Simulation summary

crystal; space group; case; functional; remark; result
Nb2NiSe2S4; C2/m; -; r2SCAN+rVV10; -; elastic constant (C46) -2.9 GPa
ZrRuCoGa; F-43m; -; DFT (PBEsol); without LO-TO splitting; highest zone-center phonon 227 cm⁻¹
(01-12) B6P surface; R-3m; B termination above 2 B, from the bulk band edges; HSE06 hybrid DFT; -; surface ionization energy 6.44 eV
skutterudite Co2Ge3S3; R-3; (11-20) surface, ending in half a plane of S over Ge2S2, from the bulk band edges; r2SCAN meta-GGA; -; surface ionization energy 4.89 eV
F-43m GaSb(110) on Ia-3 Y2O3(110); -; -; r2SCAN+rVV10 with HSE06 band edges; -; "valence offset (film less substrate) 2.74 eV; conduction offset (film less substrate) -2.33 eV"
Mg4CdZnO6; P-3m1; -; r2SCAN meta-GGA; -; "reflectance at 589 nm 9.956 %; refractive index at 589 nm 1.922; extinction coefficient at 589 nm 0.000; refractive index at 193 nm 1.982; extinction coefficient at 193 nm 0.448"
K3TcO3; Cmcm; -; r2SCAN meta-GGA; -; magnetic moment 0.00 μB per atom
Nb2Ni3Rh3; Pmmm; -; r2SCAN meta-GGA; -; "permittivity at 633 nm (ε1) 9.1; permittivity at 633 nm (ε2) 50"
SrMgB2O5; P21/c; Tb on Sr's site; r2SCAN with HSE06 band edges; 4f levels left out; "transition level above valence band (+1/-1) 5.42 eV; transition level below conduction band (+1/-1) 1.20 eV"
CuC5N2H5I; P-1; -; HSE06 hybrid DFT; -; computed band gap 1.61 eV
B4PAsSb2; R3m; +0.5% uniaxial strain along [11-20]; r2SCAN meta-GGA; -; lowest optical phonon at the zone centre (negative if imaginary) 82.45 cm⁻¹
TaNbCr4; F-43m; -; DFT (PBEsol); -; "density of states within about 0.2 eV of the Fermi level 1.084 states/eV per atom; shear modulus (Hill average) 76.08 GPa; Young's modulus (Hill average) 207.5 GPa; elastic constant C11 342.5 GPa; elastic constant C12 209.8 GPa; elastic constant C44 83.40 GPa"